First-principles data

According to Meep, on r2SCAN with the gap of HSE06, ilmenite-type magnesium metastannate has an extinction ratio of the wire grid at 248 nm of 2.3 dB and a TM transmittance of the wire-grid polarizer at 248 nm of 90 %.
According to Meep, on r2SCAN, cubic NbO (niobium monoxide) (Pm3̄m) has an extinction ratio of the wire grid at 248 nm of 23.5 dB and a TM transmittance of the wire-grid polarizer at 248 nm of 44 %.
According to Meep, on r2SCAN, cubic AlTi₄Se₈ (F4̄3m) has an extinction ratio of the wire grid at 248 nm of 30.0 dB and a TM transmittance of the wire-grid polarizer at 248 nm of 45 %.
At the Meep, on r2SCAN with the gap of HSE06 level, monoclinic Li₁₄Mg₄Cd₂ZnSi₇Te₂₈ (Cm) shows an extinction ratio of the wire grid at 248 nm of 46.8 dB and a TM transmittance of the wire-grid polarizer at 248 nm of 42 %.
At the Meep, on r2SCAN level, monoclinic Sc₆HfTa₂C₆N₃ (C2/m) shows an extinction ratio of the wire grid at 248 nm of 43.0 dB and a TM transmittance of the wire-grid polarizer at 248 nm of 43 %.
According to Meep, on r2SCAN with the gap of HSE06, tetragonal Bi₂O₂Se (bismuth oxyselenide) (I4/mmm) has an extinction ratio of the wire grid at 248 nm of 38.2 dB and a TM transmittance of the wire-grid polarizer at 248 nm of 43 %.